Calculated properties

| formula | symmetry | expt. | method | remark | phonon-limited resistivity at 300 K [μΩ cm] |
|---|---|---|---|---|---|
| Al2CuTi | P4/mmm, No. 123 | - | r²SCAN | - | 10.9 |
| V | Im-3m | resistivity 20 μΩ cm (bcc, 298 K) | r²SCAN | doubtful | 32.9 |